| Formula | Space group | Theory | Result |
|---|---|---|---|
| ZrPt₁₂In₃ | P4/mmm, tetragonal | r²SCAN | worst-axis ρ0λ 21.1 ×10⁻¹⁶ Ω m² |
| Sr12Bi5P2 | C2/m | r2SCAN+rVV10 | energy above the convex hull 117 meV atom⁻¹; cohesive energy (E_coh) 3.29 eV per atom; density ρ 4.46 g/cm3; ΔEf with SOC -1.003 eV per atom |
| cubic ZnS (110)/rhombohedral Ga₂O₃ (01-12) interface | - | r2SCAN+rVV10 with HSE06 band edges | valence band offset of ZnS with respect to Ga₂O₃ 1.97 eV; conduction band offset of ZnS with respect to Ga₂O₃ 0.74 eV |
| Sc₃InCN | P-3m1, trigonal | r²SCAN | compression modulus 103 GPa |
| Ca₂RhAl | R3m, rhombohedral | r2SCAN+rVV10 | wavelength of the dip in R(λ) 570 nm; reflectance at the dip 50 % |
| TiVNi₆ | P-6m2, hexagonal | r2SCAN with spin–orbit coupling | magnetic polarization J (spin only) 0.12 T |
| Cs₂NaTbCl₆ | Fm-3m, cubic | r2SCAN+rVV10 | formation energy per atom -2.54 eV per atom |
| Y₂PdZn₅ | Cmcm, orthorhombic | r²SCAN | ħω_p 3.81 eV; rms Fermi velocity ⟨v_F²⟩^(1/2) 4.93 ×10⁵ m/s; bulk resistivity × electron mean free path 17.5 ×10⁻¹⁶ Ω m²; minimum plasma energy ħω_p 2.58 eV; highest plasma frequency ωp in any direction 4.91 eV; ρ × λ (best axis) 10.8 ×10⁻¹⁶ Ω m² |